Calculated properties

Q: What does r2SCAN give for amorphous Zn64In22Zr14 oxide (remark: a learned potential made the glass)?
A: The εs is 16.072.

Q: What does r2SCAN give for the YbZn2As2(11-21) surface in P-3m1, No. 164 (terminated by Zn over As)?
A: The E_surf is 0.99 J/m2.